First-principles data

Formula	Space group	System	Method	Remark	Result
Ta₃GdO₉	P2₁/m, #11	temperature: 300	r2SCAN+U	without scattering by spins	lattice thermal conductivity along the most conductive direction at 300 K (BTE, r2SCAN+U) 8.42 W/(m K); r2SCAN+U BTE mean phonon thermal conductivity at 300 K neglecting phonon-isotope scattering 6.83 W/(m K); lattice thermal conductivity along the a axis at 300 K from the Boltzmann transport equation with r2SCAN+U 6.33 W/(m K); b-axis κL at 300 K from the phonon BTE with r2SCAN+U 8.42 W/(m K); κph ∥ c (300 K, BTE, r2SCAN with Hubbard U) 5.85 W/(m K)
MoLu₂O₆	P2/c, #13	temperature: 300	r2SCAN+U	-	lattice thermal conductivity along the most conductive direction at 300 K (BTE, r2SCAN+U) 5.12 W/(m K); r2SCAN+U BTE mean phonon thermal conductivity at 300 K neglecting phonon-isotope scattering 4.41 W/(m K); four-phonon contribution to the total scattering rate of heat-carrying phonons at 300 K (BTE, r2SCAN+U) 5.0 %; thermal-conductivity-weighted median phonon mean free path Λ50 at 300 K (Boltzmann transport, r2SCAN with Hubbard U) 44.5 nm; lattice thermal conductivity along the a axis at 300 K from the Boltzmann transport equation with r2SCAN+U 3.88 W/(m K); b-axis κL at 300 K from the phonon BTE with r2SCAN+U 5.12 W/(m K)
AlNi₃LiO₈	R3̄m, #166	temperature: 300	r2SCAN+U	-	lattice thermal conductivity along the most conductive direction at 300 K (BTE, r2SCAN+U) 34.93 W/(m K); r2SCAN+U BTE mean phonon thermal conductivity at 300 K neglecting phonon-isotope scattering 33.81 W/(m K); four-phonon contribution to the total scattering rate of heat-carrying phonons at 300 K (BTE, r2SCAN+U) 4.6 %; thermal-conductivity-weighted median phonon mean free path Λ50 at 300 K (Boltzmann transport, r2SCAN with Hubbard U) 99.5 nm; lattice thermal conductivity along the a axis at 300 K from the Boltzmann transport equation with r2SCAN+U 34.93 W/(m K); b-axis κL at 300 K from the phonon BTE with r2SCAN+U 34.93 W/(m K)
Mg7NiO8	P4/mmm	temperature: 300, grain: 20	r2SCAN+U	without scattering by spins	lattice thermal conductivity along the most conductive direction at 300 K (BTE, r2SCAN+U) 36.28 W/(m K); r2SCAN+U BTE mean phonon thermal conductivity at 300 K neglecting phonon-isotope scattering 35.46 W/(m K); lattice thermal conductivity along the a axis at 300 K from the Boltzmann transport equation with r2SCAN+U 36.28 W/(m K); b-axis κL at 300 K from the phonon BTE with r2SCAN+U 36.28 W/(m K); κph ∥ c (300 K, BTE, r2SCAN with Hubbard U) 26.38 W/(m K)
Ti₂NiO₅	Cmcm, #63	temperature: 300, grain: 4	r2SCAN+U	without scattering by spins	lattice thermal conductivity along the most conductive direction at 300 K (BTE, r2SCAN+U) 9.30 W/(m K); r2SCAN+U BTE mean phonon thermal conductivity at 300 K neglecting phonon-isotope scattering 8.93 W/(m K); lattice thermal conductivity along the a axis at 300 K from the Boltzmann transport equation with r2SCAN+U 9.30 W/(m K); b-axis κL at 300 K from the phonon BTE with r2SCAN+U 8.67 W/(m K); κph ∥ c (300 K, BTE, r2SCAN with Hubbard U) 8.70 W/(m K)